Calculated properties

| formula | space group | functional | result |
|---|---|---|---|
| La$_{3}$RuSi$_{2}$ | Pnma, orthorhombic | r²SCAN | energy above the ground-state hull 44 meV atom⁻¹; cohesive energy E$_{c}$ 5.26 eV per atom; DOS at E$_{F}$ 0.66 per eV per atom; unenhanced Sommerfeld coefficient γ 9.42 mJ/(mol K²); theoretical density 6.11 g cm⁻³ |
| La$_{2}$Ga$_{3}$ | Cmce, orthorhombic | r²SCAN | energy above the ground-state hull 100 meV atom⁻¹; cohesive energy E$_{c}$ 3.94 eV per atom; DOS at E$_{F}$ 0.57 per eV per atom; unenhanced Sommerfeld coefficient γ 6.70 mJ/(mol K²); theoretical density 6.60 g cm⁻³ |
| Y$_{3}$PtSi$_{3}$ | C2/m, monoclinic | r²SCAN | energy above the ground-state hull 9 meV atom⁻¹; cohesive energy E$_{c}$ 5.64 eV per atom; DOS at E$_{F}$ 0.53 per eV per atom; unenhanced Sommerfeld coefficient γ 8.75 mJ/(mol K²); theoretical density 6.33 g cm⁻³; heat of formation with spin-orbit effects included -1.055 eV per atom |
| SrCa$_{8}$Ag$_{6}$ | R$\bar{3}$, rhombohedral | r²SCAN | energy above the ground-state hull 83 meV atom⁻¹; cohesive energy E$_{c}$ 2.56 eV per atom; DOS at E$_{F}$ 0.88 per eV per atom; unenhanced Sommerfeld coefficient γ 30.9 mJ/(mol K²); theoretical density 3.84 g cm⁻³ |